Compound & Method & Result \\
\hline
Ga0.9375Al0.0625N/Al0.75In0.25N heterojunction on GaN(10−10) & HSE06 + SOC & calculated energy gap of Ga0.9375Al0.0625N 3.323 eV \\
LaScO3/LaY0.25Lu0.75O3 heterojunction on Ba0.5Pb0.5HfO3(001) & a dielectric-dependent hybrid + SOC & calculated energy gap of LaScO3 6.013 eV; calculated energy gap of LaY0.25Lu0.75O3 6.630 eV \\